DFT results

Within r2SCAN meta-GGA, GaAg$_4$Mg$_3$ (space group Immm) is found to have a density of states at the Fermi level of 0.27 per eV per atom.
Within r2SCAN meta-GGA, Nb2W3B2 (space group C2/m) is found to have a stiffness matrix element C$_{11}$ of 371 GPa, a stiffness matrix element C$_{12}$ of 223 GPa, a stiffness matrix element C$_{13}$ of 237 GPa, a stiffness matrix element C$_{22}$ of 481 GPa, a stiffness matrix element C$_{23}$ of 148 GPa and a stiffness matrix element C$_{33}$ of 493 GPa.